Calculated properties

| Crystal | Space group | Theory | Intrinsic resistivity at 300 K [uOhm cm] |
|---|---|---|---|
| CsCl-type PdCa | - | r²SCAN | 7.3 |
| CuRuW2 | I4/mmm | GGA-PBEsol | 46.3 |